Simulation summary

Sr2PtAu3Al4 in P-4m2
functional: DFT-r2SCAN
density of states at the Fermi level: 0.47 per eV per atom

tetragonal La2Ni4AuSi3 (lanthanum nickel gold silicide) in P-4m2, #115
functional: DFT-r2SCAN
density of states at the Fermi level: 0.69 per eV per atom

brezinaite (Cr3S4) in C2/m
functional: DFT-r2SCAN
density of states at the Fermi level: 0.19 per eV per atom

orthorhombic intermetallic TiMoNi6 in Pmm2, #25
functional: DFT-r2SCAN
density of states at the Fermi level: 0.76 per eV per atom

ScSe in P-6m2
functional: DFT-r2SCAN
density of states at the Fermi level: 0.28 per eV per atom

rhombohedral intermetallic Fe3Al13 in R3c, #161
functional: DFT-r2SCAN
density of states at the Fermi level: 0.42 per eV per atom

monoclinic TaNi2Te3 (tantalum nickel telluride) in P21/m, #11
functional: r2SCAN+rVV10
density of states at the Fermi level: 0.38 per eV per atom

tetragonal La2Pd4SnP3 (lanthanum palladium tin phosphide) in P-4m2, #115
functional: DFT-r2SCAN
density of states at the Fermi level: 0.40 per eV per atom

orthorhombic intermetallic Y3Sn4 in Cmcm, #63
functional: DFT-r2SCAN
density of states at the Fermi level: 0.32 per eV per atom

tetragonal intermetallic La2Cu3AgGa4 in P-4m2, #115
functional: DFT-r2SCAN
density of states at the Fermi level: 0.60 per eV per atom

hexagonal ScFe6Si6 (scandium iron silicide) in P6/mmm, #191
functional: DFT-r2SCAN
density of states at the Fermi level: 0.38 per eV per atom

Ti2SbN in P63/mmc
functional: DFT-r2SCAN
density of states at the Fermi level: 0.46 per eV per atom

Mn2Pt5Ge in Pbam
functional: DFT-r2SCAN
density of states at the Fermi level: 0.15 per eV per atom

monoclinic Sc2Mn17C2 (scandium manganese carbide) in C2/m, #12
functional: DFT-r2SCAN
density of states at the Fermi level: 0.60 per eV per atom

orthorhombic TiPd8Sb2 (titanium palladium antimonide) in Immm, #71
functional: DFT-r2SCAN
density of states at the Fermi level: 0.30 per eV per atom

hexagonal intermetallic Ti6SnBi2 in P-62m, #189
functional: DFT-r2SCAN
density of states at the Fermi level: 0.38 per eV per atom